DFT results

compound & space group & theory & result \\
\hline
HfCo4P2 & P42/mnm & DFT (r2SCAN) & magnitude of the spin contribution to the cobalt magnetic moment in the presence of SOC 1.13 Bohr magnetons \\
monoclinic Cr$_{5}$Te$_{8}$ & - & r2SCAN+rVV10 & magnitude of the spin contribution to the tellurium magnetic moment in the presence of SOC 0.20 Bohr magnetons; total spin moment (SOC included) 14.63 μB per formula unit \\
InPuSn$_{2}$Br$_{8}$ & #10 & r2SCAN+rVV10 & magnitude of the spin contribution to the plutonium magnetic moment in the presence of SOC 4.64 Bohr magnetons; total spin moment (SOC included) 4.85 μB per formula unit \\
CsTlNiI4 & P21/m & r2SCAN+U+rVV10 & magnitude of the spin contribution to the nickel magnetic moment in the presence of SOC 1.56 Bohr magnetons \\
AgInNpS4 & Imma & DFT (r2SCAN) & magnitude of the spin contribution to the neptunium magnetic moment in the presence of SOC 2.81 Bohr magnetons \\
Rb$_{2}$K$_{3}$TeO$_{6}$ & #12 & DFT (r2SCAN) & magnitude of the spin contribution to the oxygen magnetic moment in the presence of SOC 0.15 Bohr magnetons; total spin moment (SOC included) 1.00 μB per formula unit \\
FePd5Au4 & P4/mmm & DFT (r2SCAN) & magnitude of the spin contribution to the iron magnetic moment in the presence of SOC 3.44 Bohr magnetons \\
LiAg$_{2}$PuO$_{4}$ & #10 & DFT (r2SCAN) & magnitude of the spin contribution to the plutonium magnetic moment in the presence of SOC 2.48 Bohr magnetons \\
Ni$_{4}$IrPt$_{4}$ & #139 & DFT (r2SCAN) & magnitude of the spin contribution to the nickel magnetic moment in the presence of SOC 0.92 Bohr magnetons; magnitude of the spin contribution to the iridium magnetic moment in the presence of SOC 0.88 Bohr magnetons; magnitude of the spin contribution to the platinum magnetic moment in the presence of SOC 0.34 Bohr magnetons; total spin moment (SOC included) 5.62 μB per formula unit \\
WMnRhIr & #47 & DFT (r2SCAN) & magnitude of the spin contribution to the tungsten magnetic moment in the presence of SOC 0.60 Bohr magnetons; magnitude of the spin contribution to the manganese magnetic moment in the presence of SOC 2.99 Bohr magnetons; total spin moment (SOC included) 2.05 μB per formula unit \\
Ra$_{4}$CoRe$_{2}$O$_{12}$ & #166 & r2SCAN+U & magnitude of the spin contribution to the cobalt magnetic moment in the presence of SOC 2.67 Bohr magnetons; total spin moment (SOC included) 3.00 μB per formula unit \\
K$_{5}$CoO$_{2}$Te & #123 & r2SCAN+rVV10 & magnitude of the spin contribution to the cobalt magnetic moment in the presence of SOC 1.68 Bohr magnetons; magnitude of the spin contribution to the oxygen magnetic moment in the presence of SOC 0.16 Bohr magnetons \\
Mn$_{2}$Pt$_{5}$Si & #55 & DFT (r2SCAN) & magnitude of the spin contribution to the manganese magnetic moment in the presence of SOC 4.09 Bohr magnetons \\
Tl$_{2}$NiCl$_{3}$F & #71 & r2SCAN+U & magnitude of the spin contribution to the nickel magnetic moment in the presence of SOC 1.67 Bohr magnetons \\
VSiTe3 & P-1 & r2SCAN+rVV10 & magnitude of the spin contribution to the vanadium magnetic moment in the presence of SOC 2.14 Bohr magnetons; total spin moment (SOC included) 2.10 μB per formula unit \\
CsRbPuBr$_{6}$ & #163 & r2SCAN+rVV10 & magnitude of the spin contribution to the plutonium magnetic moment in the presence of SOC 3.81 Bohr magnetons; total spin moment (SOC included) 3.86 μB per formula unit \\
LiNpCl$_{5}$ & #15 & r2SCAN+rVV10 & magnitude of the spin contribution to the neptunium magnetic moment in the presence of SOC 2.70 Bohr magnetons; total spin moment (SOC included) 2.87 μB per formula unit \\
Ba$_{2}$YMnTe$_{5}$ & #36 & r2SCAN+rVV10 & magnitude of the spin contribution to the manganese magnetic moment in the presence of SOC 4.09 Bohr magnetons; total spin moment (SOC included) 4.08 μB per formula unit \\
iron orthotantalate & #12 & r2SCAN+U & magnitude of the spin contribution to the iron magnetic moment in the presence of SOC 3.91 Bohr magnetons \\
NpTaO$_{5}$ & #15 & DFT (r2SCAN) & magnitude of the spin contribution to the neptunium magnetic moment in the presence of SOC 1.56 Bohr magnetons \\
Na$_{2}$BaNpF$_{8}$ & #119 & r2SCAN+U & magnitude of the spin contribution to the neptunium magnetic moment in the presence of SOC 2.53 Bohr magnetons; total spin moment (SOC included) 2.88 μB per formula unit \\
MnAuSn & F-43m & DFT (r2SCAN) & magnitude of the spin contribution to the manganese magnetic moment in the presence of SOC 4.24 Bohr magnetons; total spin moment (SOC included) 4.20 μB per formula unit \\
Pu$_{2}$O$_{2}$(CN$_{2}$) & #164 & DFT (r2SCAN) & magnitude of the spin contribution to the plutonium magnetic moment in the presence of SOC 4.18 Bohr magnetons \\
MgMnPt4Al2 & R-3m & DFT (r2SCAN) & magnitude of the spin contribution to the manganese magnetic moment in the presence of SOC 3.96 Bohr magnetons; total spin moment (SOC included) 4.20 μB per formula unit \\